Ba3Ca2Au2 (space group C2/m) was studied in r²SCAN, where its bulk modulus equals 17 GPa.

I2 La1 (space group I4/mmm, no. 139) was studied in r2SCAN+rVV10, where its bulk modulus equals 26 GPa.

Within r²SCAN, fluorite-type PuH₂ is found to have a bulk modulus of 70 GPa.

B4 Ru4 Y1 (space group I4₁/acd, no. 142) was studied in r²SCAN, where its bulk modulus equals 257 GPa.